r²SCAN predicts that BaNiZn [Pnma] has a quadrupole coupling size (Ni) of 17.6 MHz, a highest NQR line (Ni) of 8.94 MHz, a field gradient Vzz (Zn) of 7.66 ×10²¹ V/m², a field gradient's asymmetry (Zn) of 0.01, a quadrupole coupling size (Zn) of 22.6 MHz and a highest NQR line (Zn) of 6.78 MHz.

r²SCAN predicts that CaNi2AsN [Cmcm] has a quadrupole coupling size (Ni) of 11.4 MHz, a highest NQR line (Ni) of 6.19 MHz, a field gradient Vzz (As) of 0.46 ×10²¹ V/m², a field gradient's asymmetry (As) of 0.90, a quadrupole coupling size (As) of 3.47 MHz and a highest NQR line (As) of 1.95 MHz.

r²SCAN gives La2Pd6SnB [R-3m] a quadrupole coupling size (B) of 0.079 MHz and a highest NQR line (B) of 0.040 MHz.

r2SCAN+U predicts that CuMoO4 [Cmcm] has a quadrupole coupling size (Mo) of 1.57 MHz and a highest NQR line (Mo) of 0.463 MHz.

r²SCAN predicts that stibiocolumbite (NbSbO4) has a quadrupole coupling size (Sb) of 449 MHz and a highest NQR line (Sb) of 133 MHz.

r²SCAN gives LaMnRhP2 [I-4m2] a quadrupole coupling size (Mn) of 15.2 MHz, a highest NQR line (Mn) of 4.55 MHz, a field gradient Vzz (Rh) of 4.64 ×10²¹ V/m², a field gradient's asymmetry (Rh) of 0.20, a field gradient Vzz (P) of -3.45 ×10²¹ V/m² and a field gradient's asymmetry (P) of 0.65.

r2SCAN+rVV10 predicts that LaGaI4 [C2/m] has a quadrupole coupling size (Ga) of 6.63 MHz and a highest NQR line (Ga) of 3.34 MHz.

r2SCAN+rVV10 gives BaCaRhGa [R3m] a quadrupole coupling size (Ga) of 44.4 MHz and a highest NQR line (Ga) of 22.2 MHz.